Simulation summary

Q: What does r2SCAN give for Hf₃F₁₁ (C2, no. 5)?
A: The magnetization M is 0.00 Bohr magnetons per atom.

Task: estimate the PBEsol result for PdCa (Pm-3m, no. 221) (on the lattice of CaHg).
Answer: density of states N(E) averaged over approximately EF ± 0.2 eV 0.419 states/eV per atom, unscreened plasma energy averaged over polarisation directions 4.462 eV and orientationally averaged ρλ figure of merit 18.12 10⁻¹⁶ Ω m²

Q: What does Boltzmann equation in PET-MAD, on a structure that the potential relaxed and DFT didn't give for Ga₂SiAs₂ (Imm2, no. 44) (temperature: 300, grain: 50)?
A: The average lattice thermal conductivity at 300 K from the Boltzmann transport equation with a machine-learned potential is 25.40 W/(m K), the BTE-calculated κ_latt in the direction of easiest heat flow at 300 K (ML interatomic potential) is 29.93 W/(m K), the lattice thermal conductivity along the least conductive direction at 300 K (BTE, machine-learned potential) is 22.43 W/(m K), the MLIP-based Boltzmann-transport lattice thermal conductivity anisotropy (highest/lowest direction) at 300 K is 1.33, the direction-averaged LTC in the isotopically pure limit at 300 K (MLP-based phonon BTE) is 25.88 W/(m K) and the phonon ⟨Γ/ω⟩ at 300 K (MLIP, BTE) is 0.5 %.

Task: estimate the LDA result for Mo2S3Se (C2/m).
Answer: volume per atom 17.7 A^3/atom

Q: What does LDA give for cubic perovskite CdCsF₃ (Pm-3m, no. 221) (+1% biaxial strain in the (001) plane)?
A: The strain energy is 1.672 meV per atom and the mean in-plane stress (negative in compression) is 1.572 GPa.

Task: estimate the r2SCAN result for Ni₃K₂S₄ (Fddd, no. 70).
Answer: crystal density 3.39 g/cm³, formation energy ΔEcp relative to the most competing phases -62 meV per atom and E_coh 3.92 eV/atom

Q: What does PBEsol give for a Ge atom occupying a P lattice site (next to 3 Al and 1 In) in AlIn₂N₂P (P3m1, no. 156) (1 in 6)?
A: The density of states N(E) averaged over approximately EF ± 0.4 eV is 0.126 states/eV per atom.

Q: What does PBEsol give for NiLaSb (P6₃/mmc, no. 194) (compare: mixture)?
A: The PBEsol equilibrium volume is 22.95 A^3/atom and the formation energy calculated with the PBEsol functional is -0.882 eV/atom.

Task: estimate the r2SCAN result for Ga₂Au₂Ca (I4/mmm, no. 139).
Answer: magnetization M 0.00 Bohr magnetons per atom

Task: estimate the r2SCAN result for Fe5HfS8 (R-3m).
Answer: max. atomic moment 3.39 μ_B, Js 0.10 T, spin polarization ratio at the Fermi energy (absolute value) 7 % and E(lowest non-FM order) − E(FM) -276 meV per magnetic atom

Task: estimate the PBEsol result for Ti2NbCN2 (I4mm).
Answer: elastic modulus C33 611.0 GPa, elastic modulus C44 162.1 GPa, polycrystalline Poisson's ratio ν (Hill average) 0.226, polycrystalline longitudinal elastic wave velocity vl 9.405 km s⁻¹, polycrystalline transverse sound velocity 5.599 km s⁻¹ and Debye temperature ΘD from the average sound velocity 858.4 K

Task: estimate the r2SCAN result for PbHfO3 (C2/m).
Answer: crystal density 9.92 g/cm³ and E_coh 6.24 eV/atom

Q: What does r2SCAN+rVV10 give for ScCl₃ (R-3, no. 148)?
A: The calculated E_gap is 4.09 eV.

Q: What does PBE give for NiPt₂Ge (I4/mcm, no. 140) (wavelength: 633, thickness: 10)?
A: The chroma C* is 8, the solar absorptance of a flat surface is 38 %, the daylight transmission through a film of thickness 10 nm is 12 % and the photon-energy span of the hyperbolic band is 0.00 eV.

Task: estimate the r2SCAN+rVV10 result for SrNaAs (Pnma, no. 62).
Answer: formation energy per atom -1.07 eV/atom

Q: What does r2SCAN give for Rb₄Ge₄Si₃O₁₆ (R3m, no. 160)?
A: The crystal density is 3.81 g/cm³ and the E_coh is 5.21 eV/atom.

Task: estimate the PBE+D3(BJ) result for a two-dimensional crystal of BiSbSeTe₂ (R3m, no. 160) (2 layers).
Answer: cleaving energy 0.45 J/m2

Q: What does r2SCAN give for Pb₂Mg₂LaK (P4/nmm, no. 129)?
A: The crystal density is 5.62 g/cm³, the formation energy ΔEcp relative to the most competing phases is -46 meV per atom, the E_coh is 2.80 eV/atom and the DOS(EF) is 0.38 per eV per atom.

Task: estimate the PBEsol result for rock-salt CaO (-1.6% uniaxial strain along [111]).
Answer: lowest ω_opt(Γ) (< 0 if imaginary) 280.1 cm⁻¹

Task: estimate the r2SCAN result for cubic perovskite CaKH₃.
Answer: volume per atom 17.7 A^3/atom

Task: estimate the r2SCAN result for CsAcC₂O₆ (C2/c, no. 15).
Answer: crystal density 5.03 g/cm³, formation energy ΔEcp relative to the most competing phases 15 meV per atom and E_coh 5.96 eV/atom

Q: What does r2SCAN give for Ti3InN (Pm-3m)?
A: The formation energy per atom is -0.98 eV/atom.

Task: estimate the HSE06 result for Li2CaSiSe4 (I-4).
Answer: calculated lowest direct bandgap 3.67 eV

Q: What does r2SCAN give for RhRb₂H₅ (Cmcm, no. 63)?
A: The volume per atom is 19.8 A^3/atom.